{"compound": "BiRb3Sb2O6", "space_group": "P-3m1, no. 164", "system": "121Sb Mössbauer effect", "method": "DFT-r2SCAN", "δ(Sb) relative to InSb [mm/s]": 0.23, "quadrupolar coupling constant at the Sb nucleus [mm/s]": 12.19, "Sb-site V_zz [×10²¹ V/m²]": -27.8, "asymmetry parameter of the electric field gradient at Sb": 0.00}